{"compound": "LuWO4", "space_group": "P2/c", "system": "at 600 K", "method": "r2SCAN+U", "median free path (heat carriers) [nm]": 13, "median speed (heat carriers) [km/s]": 2.6, "median lifetime (heat carriers) [ps]": 4.8}